According to r²SCAN+rVV10, C26H36N2O4 (P-1) has a hydrostatic pressure coefficient of the energy gap of -220 meV/GPa, a theoretical band gap volume deformation potential of 2.33 eV, a theoretical dE_g^dir/d ln V of 2.35 eV and an inverse volume compressibility of 10.6 GPa.
According to DFT-r2SCAN, Cs3HSe2O8 phase III has a hydrostatic pressure coefficient of the energy gap of 55.5 meV/GPa, a theoretical band gap volume deformation potential of -1.20 eV, a theoretical dE_g^dir/d ln V of -1.73 eV and an inverse volume compressibility of 21.6 GPa.
According to r²SCAN+U, lanthanum magnesium nickel oxide (La2MgNiO6) (R-3) has a hydrostatic pressure coefficient of the energy gap of 12.8 meV/GPa, a theoretical band gap volume deformation potential of -2.14 eV, a theoretical dE_g^dir/d ln V of -2.05 eV and an inverse volume compressibility of 168 GPa.
According to DFT-r2SCAN, 4M-yttrium selenide fluoride has a hydrostatic pressure coefficient of the energy gap of -11.3 meV/GPa, a theoretical band gap volume deformation potential of 0.83 eV, a theoretical dE_g^dir/d ln V of 0.83 eV and an inverse volume compressibility of 73.8 GPa.
At the DFT-r2SCAN level, CdCu2GeSe3S (Cm) shows a hydrostatic pressure coefficient of the energy gap of 48.6 meV/GPa, a theoretical band gap volume deformation potential of -3.25 eV, a theoretical dE_g^dir/d ln V of -3.25 eV and an inverse volume compressibility of 66.9 GPa.
At the r²SCAN+rVV10 level, Ba3SiS5 (I4/mcm) shows a hydrostatic pressure coefficient of the energy gap of -48.9 meV/GPa, a theoretical band gap volume deformation potential of 2.23 eV, a theoretical dE_g^dir/d ln V of 2.23 eV and an inverse volume compressibility of 45.7 GPa.
At the r²SCAN+rVV10 level, C6H6NNaO3S (P2_1/c) shows a hydrostatic pressure coefficient of the energy gap of -340 meV/GPa, a theoretical band gap volume deformation potential of 4.36 eV, a theoretical dE_g^dir/d ln V of 3.17 eV and an inverse volume compressibility of 12.8 GPa.
According to r²SCAN+rVV10, C10H8CaCuO11 (C2/c) has a hydrostatic pressure coefficient of the energy gap of 5.1 meV/GPa, a theoretical band gap volume deformation potential of -0.22 eV, a theoretical dE_g^dir/d ln V of 0.01 eV and an inverse volume compressibility of 43.9 GPa.
According to DFT-r2SCAN, SnSi2S6 (C2/c) has a hydrostatic pressure coefficient of the energy gap of 14.5 meV/GPa, a theoretical band gap volume deformation potential of -0.37 eV and an inverse volume compressibility of 25.4 GPa.
According to r²SCAN+rVV10, barium bismuth oxide (BaBi2O4) (C2/m) has a hydrostatic pressure coefficient of the energy gap of -76.7 meV/GPa, a theoretical band gap volume deformation potential of 1.89 eV, a theoretical dE_g^dir/d ln V of 1.60 eV and an inverse volume compressibility of 24.7 GPa.
At the DFT-r2SCAN level, mercury phosphide (HgP2) (P2_1/c) shows a hydrostatic pressure coefficient of the energy gap of 45.3 meV/GPa, a theoretical band gap volume deformation potential of -2.74 eV, a theoretical dE_g^dir/d ln V of -1.67 eV and an inverse volume compressibility of 60.5 GPa.